1. K4SnO4 (potassium orthostannate) (P-1, triclinic), Sn-site Sb (SbSn), in the growth regime where the defect forms most readily: r2SCAN with HSE06 band edges formation energy at the VBM for charge state +1 -2.66 eV
2. Ag2NpO4 (C2/m): r2SCAN+U average volume per atom 14.9 Å³ per atom
3. K2LiP (Cmcm, orthorhombic): r2SCAN+rVV10 energy above the convex hull 0.0 meV atom⁻¹, cohesive energy per atom 2.27 eV atom⁻¹, density 1.72 g cm⁻³
4. CaBi2O5 (Cmcm, orthorhombic): r2SCAN + spin-orbit coupling (remark: The undoped crystal's own electrons and holes change the coefficient by 10 μV/K or more up to 10²¹ per cm³ at 300 K, up to 10²¹ at 600 K and up to 10²¹ at 900 K, and the second set's often at heavier doping and lower temperature too. Those values, of which some even have their sign reversed, hang on the overlap, and on giving electrons and holes the same relaxation time. r2SCAN can close a real gap. HSE06 gives these bands no gap) intrinsic charge-carrier density (ni, 300 K) 4.3e+21 per cm³, intrinsic charge-carrier density (ni, 600 K) 4.3e+21 per cm³, intrinsic charge-carrier density (ni, 900 K) 4.3e+21 per cm³
5. Ca4N2S (Cmcm, orthorhombic), evaluated at temperature T = 300 K: DFT-r2SCAN phonon thermal conductivity along the a axis 5.4 W/m-K, lattice thermal conductivity along [010] 3.6 W/m-K, κL,c 3.7 W/m-K
6. Y2Ir5B4 (Fmmm, orthorhombic): DFT-r2SCAN computed Eg 0.00 eV
7. Ce6Pd12In5 (P63/mcm): DFT-r2SCAN computed Eg 0.00 eV
8. cubic KZnF3(110) grown on tetragonal BaSrTi2O6(100) [perovskite (110)], fit 2: r2SCAN+rVV10 ideal work of separation (W_sep) 2.16 J/m^2, shortest distance across the interface 1.97 Å, interface dipole potential 0.504 eV